First-principles data

crystal	symmetry	functional	result
orthorhombic BaIn	Pmma, #51	r2SCAN meta-GGA	magnitude of the In quadrupole coupling constant 105 MHz; In NQR frequency ν_NQR (highest line) 16.3 MHz
tetragonal Hf2Ni2Pt	P4/mbm, #127	r2SCAN meta-GGA	magnitude of the Ni quadrupole coupling constant 35.8 MHz; Ni NQR frequency ν_NQR (highest line) 17.9 MHz
trigonal CdCuF6Li	P-31c, #163	r2SCAN meta-GGA	magnitude of the Cu quadrupole coupling constant 0.169 MHz; Cu NQR frequency ν_NQR (highest line) 0.085 MHz; Cd-site Vzz -1.74 ×10²¹ V/m²; EFG asymmetry (Cd) 0.00; F-site Vzz 12.9 ×10²¹ V/m²; EFG asymmetry (F) 0.45
RbNbOCl4	C2	r²SCAN+rVV10	magnitude of the Nb quadrupole coupling constant 76.5 MHz; Nb NQR frequency ν_NQR (highest line) 12.7 MHz; O-site Vzz -1.64 ×10²¹ V/m²; EFG asymmetry (O) 0.40; magnitude of the O quadrupole coupling constant 1.01 MHz; O NQR frequency ν_NQR (highest line) 0.295 MHz
monoclinic AsBi2La6Te3	C2/m, #12	r²SCAN+rVV10	magnitude of the As quadrupole coupling constant 10.1 MHz; As NQR frequency ν_NQR (highest line) 5.38 MHz
CaVF4	C2/c	r²SCAN+U	magnitude of the V quadrupole coupling constant 8.35 MHz; V NQR frequency ν_NQR (highest line) 1.73 MHz
triclinic Cl2ITi	P-1, #2	r²SCAN+U+rVV10	magnitude of the I quadrupole coupling constant 361 MHz; I NQR frequency ν_NQR (highest line) 104 MHz
orthorhombic C14H9CuN6S	Ama2, #40	r²SCAN+rVV10	magnitude of the S quadrupole coupling constant 35.6 MHz; S NQR frequency ν_NQR (highest line) 17.9 MHz
monoclinic BrRb4Sb	C2/c, #15	r²SCAN+rVV10	magnitude of the Br quadrupole coupling constant 3.38 MHz; Br NQR frequency ν_NQR (highest line) 1.76 MHz
LaCo3Si7	R-3c	r2SCAN meta-GGA	magnitude of the Co quadrupole coupling constant 66.5 MHz; Co NQR frequency ν_NQR (highest line) 13.8 MHz
Sr3Mn2TiO9	P-3m1	r²SCAN+U	magnitude of the Ti quadrupole coupling constant 0.269 MHz; Ti NQR frequency ν_NQR (highest line) 0.058 MHz
orthorhombic BGaMn	Cmmm, #65	r2SCAN meta-GGA	magnitude of the Ga quadrupole coupling constant 24.7 MHz; Ga NQR frequency ν_NQR (highest line) 12.4 MHz; B-site Vzz 0.57 ×10²¹ V/m²; EFG asymmetry (B) 0.87; magnitude of the B quadrupole coupling constant 0.563 MHz; B NQR frequency ν_NQR (highest line) 0.315 MHz
NaLiHg2F6	R-3	r2SCAN meta-GGA	magnitude of the Li quadrupole coupling constant 0.053 MHz; Li NQR frequency ν_NQR (highest line) 0.026 MHz; F-site Vzz 8.13 ×10²¹ V/m²; EFG asymmetry (F) 0.44
CrCoRu	P21/m	r2SCAN meta-GGA	magnitude of the Co quadrupole coupling constant 11.4 MHz; Co NQR frequency ν_NQR (highest line) 2.30 MHz; Ru-site Vzz 2.08 ×10²¹ V/m²; EFG asymmetry (Ru) 0.50; magnitude of the Ru quadrupole coupling constant 23.1 MHz; Ru NQR frequency ν_NQR (highest line) 6.63 MHz
tetragonal I4PtRb2	I4/mmm, #139	r²SCAN+rVV10	magnitude of the I quadrupole coupling constant 966 MHz; I NQR frequency ν_NQR (highest line) 288 MHz
Mn4InGaC2	P-6m2	r2SCAN meta-GGA	magnitude of the Ga quadrupole coupling constant 41.4 MHz; Ga NQR frequency ν_NQR (highest line) 20.7 MHz; C-site Vzz 0.49 ×10²¹ V/m²; EFG asymmetry (C) 0.00
orthorhombic Au2BiCa2	Cmmm, #65	r²SCAN+rVV10	magnitude of the Bi quadrupole coupling constant 605 MHz; Bi NQR frequency ν_NQR (highest line) 99.7 MHz
orthorhombic AlGaLaY	Amm2, #38	r2SCAN meta-GGA	magnitude of the Al quadrupole coupling constant 2.59 MHz; Al NQR frequency ν_NQR (highest line) 0.770 MHz
cubic calcium scandium silicate	Ia-3d, #230	r2SCAN meta-GGA	magnitude of the O quadrupole coupling constant 3.58 MHz; O NQR frequency ν_NQR (highest line) 1.06 MHz
trigonal BaGaOP	P3m1, #156	r2SCAN meta-GGA	magnitude of the O quadrupole coupling constant 4.41 MHz; O NQR frequency ν_NQR (highest line) 1.32 MHz
orthorhombic IrLaSb2	Cmmm, #65	r²SCAN+rVV10	magnitude of the Sb quadrupole coupling constant 355 MHz; Sb NQR frequency ν_NQR (highest line) 105 MHz
monoclinic BiCsP2S6	P21, #4	r²SCAN+rVV10	magnitude of the Bi quadrupole coupling constant 129 MHz; Bi NQR frequency ν_NQR (highest line) 20.6 MHz
triclinic CdClF6P	P1, #1	r²SCAN+rVV10	magnitude of the Cl quadrupole coupling constant 36.0 MHz; Cl NQR frequency ν_NQR (highest line) 18.5 MHz
rhombohedral F12IRb6	R-3, #148	r2SCAN meta-GGA	magnitude of the I quadrupole coupling constant 1.08 MHz; I NQR frequency ν_NQR (highest line) 0.323 MHz